Computed values

| Formula | Space group | System | Method | Remark | Result | expt. |
|---|---|---|---|---|---|---|
| Ba3Tb2IrO9 | P-3m1 | - | DFT-r2SCAN | - | V/N 15.6 Å³ per atom | - |
| AuSbTe | P3m1, No. 156 | - | r²SCAN+rVV10 | - | number of electrons in occupied 5s states per Te atom 1.9; occupied Te 5s band centre relative to EF -11.74 eV; number of electrons in occupied 5p states per Te atom 4.3; occupied Te 5p band centre relative to EF -3.48 eV | - |
| Sc6GeSe5 | C2/m | - | DFT-r2SCAN | - | ρλ along the worst axis 18.4 ×10⁻¹⁶ Ω m² | - |
| CdZr4 | I4/mmm, No. 139 | - | MACE-MPA-0 (machine-learned potential) | - | lowest zone-center optical phonon frequency (negative if imaginary) 69.21 cm^-1 | - |
| Ga3Cr4Sc2N3 | C2/c, No. 15 | - | DFT-r2SCAN | - | hole effective mass at 25° from [101] 0.73 m₀; b-axis hole effective mass 0.75 m₀; hole effective mass at 2° from [10−1] 1.4 m₀ | - |
| UYPb2S6 | R3, No. 146 | - | r²SCAN+rVV10 | - | E_hull 44 meV per atom; E_coh 4.89 eV/atom; mass density 5.84 g/cm3; energy of formation including the spin-orbit interaction -1.341 eV/atom | - |
| CdCa2As2 | Cmc2_1, No. 36 | holes | r²SCAN+SOC | - | maximum S²σ/τ at room temperature for abs(S) ≥ 100 μV/K 4.4 ×10¹⁰ W/(m K² s); maximum S²σ/τ at 600 K for abs(S) ≥ 100 μV/K 16 ×10¹⁰ W/(m K² s) | - |
| GaAu4Ba | C2/m, No. 12 | - | DFT-r2SCAN | - | number of electrons in occupied 4p states per Ga atom 2.5; occupied Ga 4p band centre relative to EF -3.66 eV | - |
| Ca2SnS4 | Cmmm | - | r²SCAN+rVV10 | - | E_hull 31 meV per atom; E_coh 4.50 eV/atom; mass density 3.12 g/cm3; energy of formation including the spin-orbit interaction -1.611 eV/atom | Ca2SnS4 (orthorhombic, Pnma): density 2.9256 g/cm³ (calculated from X-ray cell) |
| PtBaCl6 | C2/c, No. 15 | Pt-site Fe (Fe_Pt), in equilibrium with the phases into which the crystal would decompose | r²SCAN+rVV10 with HSE06 band edges | - | midgap formation energy 1.14 eV | - |
| SnSc6Se4 | Cmcm, No. 63 | - | DFT-r2SCAN | - | number of electrons in occupied 3d states per Sc atom 1.9; occupied Sc 3d band centre relative to EF -2.41 eV; number of electrons in occupied 5s states per Sn atom 1.4; occupied Sn 5s band centre relative to EF -7.78 eV; number of electrons in occupied 5p states per Sn atom 3.4; occupied Sn 5p band centre relative to EF -2.35 eV | - |
| C5NCl5 | Pc, No. 7 | - | r²SCAN+rVV10 | - | effective mass of electrons 2.50 m₀ | - |
| Hg3Rb6F14 | P3, No. 143 | - | DFT-r2SCAN | - | spin contribution to the total magnetic moment with SOC 1.96 μB per formula unit | - |
| BiGdSr2O6 | P2_1/c, No. 14 | - | r²SCAN shifted to the HSE06 gap | - | refractive index at 589 nm normal to the ab plane 2.05; n (E ∥ b, λ = 589 nm) 2.06; refractive index na at 589 nm 2.06 | - |
| MoMnSr2O6 | I4/m, No. 87 | - | r²SCAN+U shifted to the HSE06 gap | - | ordinary refractive index at 589 nm 2.00; c-axis refractive index at 589 nm 2.40 | - |
| Mn4OF6 | P4_2/nmc, No. 137 | - | r²SCAN+U shifted to the HSE06 gap | - | ordinary refractive index at 589 nm 1.64; c-axis refractive index at 589 nm 1.63 | - |
| Sc3S | Cmcm, No. 63 | - | DFT-r2SCAN | - | reflectivity at 450 nm 44 %; reflectivity at 550 nm 45 %; reflectivity at 633 nm 49 %; reflectivity at 650 nm 50 % | - |
| C4H4ClNOS | P2_1/c, No. 14 | - | DFT-HSE06 | - | calculated Eg 4.16 eV | - |
| sinoite (Si2ON2) | - | N-site P (P_N), in the growth that favours it most | r²SCAN with HSE06 band edges | further charges may be stable | defect formation energy at the valence band maximum (q = +2) 1.43 eV; defect formation energy at the valence band maximum (q = +1) 1.27 eV; defect formation energy at the valence band maximum (q = 0) 2.18 eV; defect formation energy at the valence band maximum (q = -1) 8.34 eV; defect formation energy at the valence band maximum (q = -2) 13.76 eV | - |
| MnCo2Ge | Fm-3m, No. 225 | - | DFT-r2SCAN | - | rms vibrational amplitude of cobalt along a single axis at T = 298 K 0.061 Å; rms vibrational amplitude of manganese along a single axis at T = 298 K 0.059 Å; rms vibrational amplitude of germanium along a single axis at T = 298 K 0.061 Å | - |
| Bi2SnZn | R3m, No. 160 | - | DFT-r2SCAN | - | calculated Eg 0.00 eV | - |
| O2PtF6 | R-3, No. 148 | - | r²SCAN+rVV10 | - | mass density 4.71 g/cm3 | - |
| Ba2P | I4/mmm, No. 139 | on the lattice of Ba2As | DFT-r2SCAN | without LO-TO splitting | highest Γ-point phonon frequency 201 cm^-1 | - |
| Ga2In2AsP3 | R3m, No. 160 | at 1 GPa | r²SCAN0 | - | calculated Eg^dir 1.658 eV | - |
| RhAg6F8 | R-3m, No. 166 | - | DFT-r2SCAN | - | net magnetic moment μ 0.00 μ_B/atom | - |
| AlZnMg6Ba2 | R-3m, No. 166 | - | DFT-r2SCAN | - | barium electric field gradient (Vzz) -5.28 ×10²¹ V/m²; η of the EFG at Ba 0.00; Ba NQCC (absolute value) 30.1 MHz; highest pure quadrupole resonance frequency of barium 15.1 MHz; magnesium electric field gradient (Vzz) -1.65 ×10²¹ V/m²; η of the EFG at Mg 0.20 | - |
| MnScAsO | P4/nmm, No. 129 | +1% biaxial strain in the (001) plane | DFT-r2SCAN | - | lowest zone-center optical phonon frequency (negative if imaginary) 36.85 cm^-1 | - |
| Os2Sc | P6_3/mmc, No. 194 | - | DFT-r2SCAN | - | density of states at the Fermi energy including spin-orbit interaction 0.91 per eV per atom; cohesive energy per atom with spin-orbit coupling (SOC) 6.98 eV/atom | - |
| TaN | P-62m, No. 189 | +1% uniaxial strain along [1-100] | DFT-PBEsol | doubtful: the average over energy may be far from the value at the Fermi level itself, and can even change the other way | DOS within ~0.2 eV of EF 0.100 states/eV per atom | - |
| PaFr2OCl5 | I4mm, No. 107 | - | r²SCAN+rVV10 | - | basal-plane hole effective mass 15 m₀; hole effective mass along c 7.0 m₀ | - |
| WCrSrBaO6 | F-43m, No. 216 | - | DFT-r2SCAN | - | formation energy -2.79 eV/atom | - |
| Ru3PuC | Pm-3m, No. 221 | 99Ru Mössbauer spectrum | DFT-r2SCAN | - | Ru Mössbauer isomer shift with respect to ruthenium metal -0.31 mm/s; Ru quadrupole interaction eQV_zz -0.43 mm/s; ruthenium electric field gradient (Vzz) -5.59 ×10²¹ V/m² | - |